First-principles data

DFT-PBE run on Tl2PtCl6 (space group Fm-3m) finished: density = 5.30 g/cc, formation energy with respect to competing phases = -94 meV/atom, E_coh = 2.85 eV per atom [experiment: density = 5.76 g/cm³ (290 K)]
DFT-r2SCAN run on RbNdO2 (space group R-3m, no. 166) finished: density = 5.75 g/cc, formation energy with respect to competing phases = -109 meV/atom
DFT-r2SCAN run on Li2Ni3CuGe2 (space group P-4m2, no. 115) finished: density = 7.27 g/cc, E_coh = 3.87 eV per atom, density of states at the Fermi level = 0.49 per eV per atom
r²SCAN+rVV10 run on Pt2ThSe4 (space group I4_1/a, no. 88) finished: density = 9.73 g/cc, formation energy with respect to competing phases = 70 meV/atom, E_coh = 5.22 eV per atom